Simulation summary

## Cr2MnGe in I-4m2
DFT-r2SCAN results
cell volume (8 atoms): 109.8 Å³

## Mg$_{4}$Te$_{3}$O in P-43m, cubic
r2SCAN0 results
unit cell volume (Z = 1): 206.9 Å³

## ScY$_{2}$ in Cmcm, orthorhombic
rev-vdW-DF2 results
volume of the conventional unit cell (Z = 4): 351.3 Å³

## W4Cr3 in R-3m
DFT-PBEsol results
unit cell volume (hexagonal axes, Z = 3): 292.5 Å³

## Ca$_{4}$Li$_{2}$SiTe$_{3}$ in Pmmn, orthorhombic
DFT-r2SCAN results
unit-cell volume: 549.0 Å³
number of atoms in the cell: 20

## SrCa3Y2O6 in Cm
DFT-r2SCAN results
unit cell volume: 341.9 Å³
number of formula units Z: 2

## BaCaSiSe2S2 in Pnma
DFT-r2SCAN results
unit cell volume (28 atoms): 799.1 Å³

## Li2TaPO6 in P4/m
SevenNet-l3i5 (machine-learned potential) results
unit cell volume (10 atoms): 97.09 Å³
volume per atom: 9.709 Å³

## PbLiP in P4$_{2}$/mmc, tetragonal
DFT-PBEsol results
conventional cell volume (6 atoms): 151.5 Å³
volume per atom: 25.25 Å³

## CuPd$_{2}$Mg in P4/mmm, tetragonal
DFT-r2SCAN results
cell volume V (4 atoms): 56.76 Å³

## SnHfS$_{3}$Se in P3m1, trigonal
rev-vdW-DF2 results
cell volume V: 139.1 Å³
number of formula units Z: 1
volume per atom: 23.18 Å³

## HgSbAs in P3m1
MS0 results
volume of the unit cell: 74.27 Å³
number of formula units Z: 1

## PtY$_{5}$Se$_{4}$ in I4/mmm, tetragonal
DFT-PBEsol results
conventional cell volume: 465.5 Å³
number of formula units Z: 2

## Al$_{4}$PtIr$_{3}$ in Pmmm, orthorhombic
DFT-r2SCAN results
volume of the unit cell: 109.6 Å³
number of atoms in the cell: 8

## PtK$_{2}$As$_{2}$ in Cmcm, orthorhombic
r2SCAN+rVV10 results
unit cell volume: 532.6 Å³
number of atoms in the cell: 20

## Cu2HfP2 in P-3m1
LAK results
unit cell volume: 78.43 Å³
number of formula units Z: 1
volume per atom: 15.69 Å³

## KLiI2 in P63/mmc
r2SCAN+rVV10 results
unit cell volume (8 atoms): 274.6 Å³
volume per atom: 34.33 Å³

## ZnMg$_{2}$O$_{3}$ in Immm, orthorhombic
DFT-r2SCAN results
cell volume (Z = 2): 113.0 Å³

## K2VAs2 in Ibam
r2SCAN+rVV10 results
unit-cell volume: 587.0 Å³
number of formula units Z: 4
volume per atom: 29.35 Å³

## Zr$_{2}$Sr$_{2}$Sb$_{3}$Cl$_{3}$ in Amm2, orthorhombic
PET-OMat-S (machine-learned potential) results
volume of the conventional unit cell (20 atoms): 622.1 Å³
volume per atom: 31.11 Å³

## zinc-blende GaSb in F-43m
BEEF-vdW results
unit cell volume: 246.7 Å³
number of formula units Z: 4
volume per atom: 30.84 Å³

## C11b molybdenum digermanide
PET-OMat-S (machine-learned potential) results
conventional cell volume (Z = 2): 92.32 Å³
volume per atom: 15.39 Å³

## Au$_{4}$AgY in F-43m, cubic
DFT-r2SCAN results
volume of the unit cell: 468.7 Å³
number of atoms in the cell: 24

## Co$_{8}$NbAl$_{2}$W in P3m1, trigonal
DFT-PBEsol results
unit cell volume: 139.6 Å³
number of atoms in the cell: 12